First-principles data

Within r²SCAN, Zr3Ta5Si8 (No. 6) is found to have a unit cell volume (16 atoms) of 255.8 Å³.
V3Ta2Al (P4/mmm) was studied in TM, where its volume of the unit cell (6 atoms) equals 90.82 Å³ and its volume per atom equals 15.14 Å³.
Within PET-OMAD-S (machine-learned potential), Ta2TiSiC4 (No. 156) is found to have a unit cell volume (Z = 1) of 102.6 Å³.
Within HSE, Nb4MoGe3 (No. 140) is found to have a volume of the conventional unit cell of 515.2 Å³ and a number of formula units Z of 4.
Within r²SCAN, Ti2Ta6W (P-3m1) is found to have a unit-cell volume (Z = 1) of 157.9 Å³ and a volume per atom of 17.54 Å³.
Within vdW-DF3-opt1, VRh (No. 10) is found to have a conventional cell volume of 79.73 Å³ and a number of formula units Z of 3.
Within SevenNet-l3i5 (machine-learned potential), Mg2HfFeRh4 (No. 123) is found to have a cell volume V of 123.1 Å³, a number of atoms in the cell of 8 and a volume per atom of 15.39 Å³.
Cu3TaSe3S (No. 160) was studied in r²SCAN, where its volume of the unit cell (hexagonal axes, 24 atoms) equals 533.3 Å³.